Simulation summary

Task: estimate the DFT (PBEsol) result for CdTe.
Answer: volume of the conventional unit cell (Z = 4) 274.8 Å³

Task: estimate the DFT (r2SCAN) result for NbRuSi [Pnma].
Answer: volume of the conventional unit cell 177.0 Å³, number of formula units Z 4 and volume per atom 14.75 Å³

Q: What does PET-MAD-S 1.6+D3(BJ) (machine-learned potential) give for wurtzite ZnS [P63mc]?
A: The volume of the conventional unit cell is 77.20 Å³ and the number of formula units Z is 2.

Task: estimate the DFT (PBE) result for NbAs [I41md].
Answer: volume of the conventional unit cell 143.4 Å³ and number of atoms in the cell 8

Task: estimate the r2SCAN+rVV10 result for InSbTe2 [P4/mmm].
Answer: volume of the conventional unit cell 121.4 Å³ and number of formula units Z 1

Q: What does r2SCAN+rVV10 give for CaAl2Se2S2 [Cccm]?
A: The volume of the conventional unit cell (Z = 4) is 651.8 Å³.

Q: What does GFN1-xTB (tight binding) give for SnSi3 [P3m1]?
A: The volume of the conventional unit cell is 194.9 Å³ and the number of formula units Z is 2.

Task: estimate the DFT (PBEsol) result for Al4PN3 [P-43m].
Answer: volume of the conventional unit cell 100.9 Å³ and number of formula units Z 1